Calculated properties

We ran DFT-r2SCAN on the (101) face of GaNiY (Pnma) (terminated by Y over YNi) and found that its work function φ is 2.98 eV.

When Ga2Ni3Co3Nb4 (Pm) is calculated with rMS-RPBEl, the density of states within about 0.4 eV of the Fermi energy is 1.109 states/eV per atom.

We ran DFT-PBEsol on NiCo4 (I4/m) and found that its average volume per atom is 10.4 Å³/atom.

When C28H20CuN6O8S2 (P-1) is calculated with r²SCAN+rVV10 shifted to the HSE06 gap, the RI at 589 nm (vibration direction 18° from b) is 1.71, the RI at 589 nm (34° from the c axis) is 1.84 and the 589 nm refractive index along an indicatrix axis inclined at 49° to a is 2.10.

We ran r²SCAN, from the optical spectrum on MgTmS2 (Fd-3m) and found that its ω_p,intra is 3.74 eV.

When the (010) face of C10H18Cu2N4O10 (P-1) (terminated by a half layer of H over O, 2 H, a half layer of H and NO, from the bulk band edges) is calculated with r²SCAN+rVV10, the E_vac − E_VBM is 4.87 eV.

When PaK2Te3O12 (R-3m) is calculated with DFT-r2SCAN, the number of electrons in occupied 3p states per K atom is 6.0, the occupied K 3p band center relative to the Fermi level is -14.68 eV, the number of electrons in occupied 6d states per Pa atom is 1.6, the occupied Pa 6d band center relative to the Fermi level is -5.48 eV, the number of electrons in occupied 5f states per Pa atom is 1.5 and the occupied Pa 5f band center relative to the Fermi level is -4.12 eV.

We ran r²SCAN+rVV10 on a-Al0.6Si0.4O1.7 (remark: a learned potential made the glass) and found that its harmonic phonon specific heat at 500 K is 0.996 J/g·K and its harmonic phonon specific heat at 600 K is 1.06 J/g·K.

We ran DFT-HSE06 on BaSrAgBi (F-43m) and found that its theoretical E_g^dir is 0.721 eV.

When Ga5CoY3 (P-62m) is calculated with DFT-r2SCAN, the imaginary part of the interband dielectric function at 0.5 eV is 40, the imaginary part of the interband dielectric function at 0.75 eV is 29, the imaginary part of the interband dielectric function at 1 eV is 29, the imaginary part of the interband dielectric function at 1.25 eV is 20, the imaginary part of the interband dielectric function at 1.5 eV is 22 and the imaginary part of the interband dielectric function at 2 eV is 25.

We ran DFT-r2SCAN on Zr3RhGa3Ge2 (P-62m) and found that its Zr-site V_zz is -2.44 ×10²¹ V/m², its asymmetry parameter η of the Zr EFG tensor is 0.58, its magnitude of e²qQ/h at the Zr site is 10.4 MHz, its position of the highest-frequency peak in the zirconium NQR spectrum is 2.94 MHz, its Rh-site V_zz is 0.80 ×10²¹ V/m² and its asymmetry parameter η of the Rh EFG tensor is 0.00.

We ran DFT-r2SCAN on Y3AsS2 (Immm) and found that its mean Bader charge on yttrium atoms is 1.77 e, its mean Bader charge on arsenic atoms is -1.99 e and its mean Bader charge on sulfur atoms is -1.66 e.